{"formula": "A15 Cr3Os", "xc": "PBE", "density [g/cc]": 11.49, "E_hull (compound itself excluded from the hull) [meV atom⁻¹]": 32, "cohesive energy E_c [eV atom⁻¹]": 5.16, "electronic DOS g(E_F) [per eV per atom]": 1.48}
{"formula": "hcp strontium", "xc": "r2SCAN", "density [g/cc]": 2.55, "experiment": "density = 2.55 g/cm³ (hcp, 521 K, X-ray)"}
{"formula": "CaP", "sg": "P-62m", "xc": "PBE", "density [g/cc]": 2.44, "E_hull (compound itself excluded from the hull) [meV atom⁻¹]": -36, "cohesive energy E_c [eV atom⁻¹]": 3.81}
{"formula": "ScMoO2(OH)2", "sg": "Fdd2", "xc": "r2SCAN+U", "density [g/cc]": 4.54, "E_hull (compound itself excluded from the hull) [meV atom⁻¹]": 2}
{"formula": "Cs3Li2Tl3Br12", "sg": "P-4m2", "xc": "r2SCAN+rVV10", "density [g/cc]": 5.16, "E_hull (compound itself excluded from the hull) [meV atom⁻¹]": 25, "cohesive energy E_c [eV atom⁻¹]": 2.84}
{"formula": "NiCr2SiO6", "sg": "P-1", "xc": "r2SCAN+U", "density [g/cc]": 4.79, "E_hull (compound itself excluded from the hull) [meV atom⁻¹]": 59}
{"formula": "ZrNiSiAs", "sg": "P4/nmm", "xc": "r2SCAN", "density [g/cc]": 6.73, "E_hull (compound itself excluded from the hull) [meV atom⁻¹]": 153, "cohesive energy E_c [eV atom⁻¹]": 5.22, "electronic DOS g(E_F) [per eV per atom]": 0.55}
{"formula": "NaTmPb2", "sg": "P4/mmm", "xc": "r2SCAN", "density [g/cc]": 9.08, "E_hull (compound itself excluded from the hull) [meV atom⁻¹]": 69, "electronic DOS g(E_F) [per eV per atom]": 0.52}
{"formula": "CaPb3", "sg": "Pm-3m", "xc": "r2SCAN", "density [g/cc]": 9.26, "E_hull (compound itself excluded from the hull) [meV atom⁻¹]": -49, "cohesive energy E_c [eV atom⁻¹]": 3.04, "electronic DOS g(E_F) [per eV per atom]": 0.26}
{"formula": "cubic perovskite potassium metatantalate", "xc": "r2SCAN+rVV10", "density [g/cc]": 7.05, "E_hull (compound itself excluded from the hull) [meV atom⁻¹]": -104, "cohesive energy E_c [eV atom⁻¹]": 6.55, "experiment": "density = 7.022 g/cm³ (cubic perovskite, calculated from crystal structure)"}
{"formula": "LuBe2Si2", "sg": "I4/mmm", "xc": "r2SCAN", "density [g/cc]": 5.84, "cohesive energy E_c [eV atom⁻¹]": 4.52, "electronic DOS g(E_F) [per eV per atom]": 0.31}
{"formula": "LaYFe4", "sg": "F-43m", "xc": "r2SCAN", "density [g/cc]": 7.27, "E_hull (compound itself excluded from the hull) [meV atom⁻¹]": 150, "cohesive energy E_c [eV atom⁻¹]": 4.32, "electronic DOS g(E_F) [per eV per atom]": 0.80}
{"formula": "GdSbBr6", "sg": "R3", "xc": "r2SCAN+rVV10", "density [g/cc]": 4.59, "E_hull (compound itself excluded from the hull) [meV atom⁻¹]": 22, "cohesive energy E_c [eV atom⁻¹]": 3.37}
{"formula": "Hf5TaGa4", "sg": "P4/m", "xc": "r2SCAN", "density [g/cc]": 12.04, "cohesive energy E_c [eV atom⁻¹]": 5.61, "electronic DOS g(E_F) [per eV per atom]": 0.79}
{"formula": "Rb2LiFe2S4", "sg": "C2/m", "xc": "r2SCAN", "density [g/cc]": 3.23, "E_hull (compound itself excluded from the hull) [meV atom⁻¹]": -14, "cohesive energy E_c [eV atom⁻¹]": 3.82}
{"formula": "SrLaNi2N2", "sg": "P-4m2", "xc": "r2SCAN", "density [g/cc]": 6.20, "E_hull (compound itself excluded from the hull) [meV atom⁻¹]": 5, "cohesive energy E_c [eV atom⁻¹]": 4.92, "electronic DOS g(E_F) [per eV per atom]": 0.22}
{"formula": "CsTiF5", "sg": "C2/m", "xc": "r2SCAN", "density [g/cc]": 3.78, "cohesive energy E_c [eV atom⁻¹]": 4.96}
{"formula": "BeTi2N3", "sg": "R3m", "xc": "r2SCAN+rVV10", "density [g/cc]": 4.50, "cohesive energy E_c [eV atom⁻¹]": 6.33, "electronic DOS g(E_F) [per eV per atom]": 0.24}
{"formula": "vacancy-ordered double perovskite Rb2PtCl6", "sg": "Fm-3m", "xc": "r2SCAN", "density [g/cc]": 3.885, "average nearest-neighbor distance [Å]": 2.600, "length of lattice vector a [Å]": 9.965, "average of the 6 shortest interatomic distances from the Pt site [Å]": 2.335, "experiment": "density = 3.94 g/cm³ (290.65 K), a = 9.88 Å (K2PtCl6 type)"}
{"formula": "ReIrSi2", "sg": "P21", "xc": "r2SCAN+rVV10", "density [g/cc]": 13.29, "E_hull (compound itself excluded from the hull) [meV atom⁻¹]": 103, "cohesive energy E_c [eV atom⁻¹]": 6.74}
{"formula": "Ba2CdUO6", "sg": "Fm-3m", "xc": "r2SCAN", "density [g/cc]": 7.40, "cohesive energy E_c [eV atom⁻¹]": 5.72}
{"formula": "lead palladium oxide", "sg": "Imma", "xc": "r2SCAN", "density [g/cc]": 9.43, "E_hull (compound itself excluded from the hull) [meV atom⁻¹]": -15, "cohesive energy E_c [eV atom⁻¹]": 4.08}
{"formula": "KCr2SbO6", "sg": "P6_3/m", "xc": "r2SCAN", "density [g/cc]": 3.96, "cohesive energy E_c [eV atom⁻¹]": 4.84}
{"formula": "K2Pb2S3", "sg": "I2_13", "xc": "r2SCAN", "density [g/cc]": 4.36, "cohesive energy E_c [eV atom⁻¹]": 3.27}